Calculated properties

We ran r2SCAN with HSE06 band edges on oxygen-site fluorine in orthorhombic WMoO₆ (tungsten molybdenum oxide) (Amm2) (Wyckoff position 4d (0, 0.25, 0.8)) (remark: further charges may be stable) and found that its transition level above valence band (+1/0) is 2.72 eV and its transition level below conduction band (+1/0) is 0.01 eV.
When calcium on the lithium site in orthorhombic B₂CaLi₄O₆ (Pnnm) (Wyckoff site 4g, x = 0.17, y = 0.45, z = 0) is calculated with r2SCAN with HSE06 band edges, the transition level above valence band (+1/0) is 5.64 eV, the transition level below conduction band (+1/0) is 1.04 eV, the transition level above valence band (0/-1) is 5.78 eV and the transition level below conduction band (0/-1) is 0.91 eV.